{"formula": "Al2GaN3", "sg": "P3m1", "xc": "DFT-PBEsol", "Debye temperature from elastic constants [K]": 776.2}
{"formula": "ordered Ba2NbW0.5Mo0.5O6", "sg": "I41/amd", "xc": "DFT-r2SCAN", "volume per atom [Å3/atom]": 13.6}